Computed values

SnTiSiGeO<sub>7</sub> (P1)
functional: DFT (r2SCAN)
computed electronic band gap: 1.71 eV